Simulation summary

According to SevenNet-0 (machine-learned potential), Ba$_2$ZnTeO$_6$ (Fm-3m, no. 225) has a volume of 14.1 A^3/atom.
At the r²SCAN level, Mg3Ag4In (P4/mmm) shows a volume of 18.4 A^3/atom.
According to HSE, MnSc$_2$O$_4$ (Fd-3m, no. 227) has a volume of 12.3 A^3/atom.
At the GGA-PBEsol level, PdAu$_5$Ga$_2$Bi$_2$ (P3m1, no. 156) (remark: doubtful) shows a volume of 20.9 A^3/atom.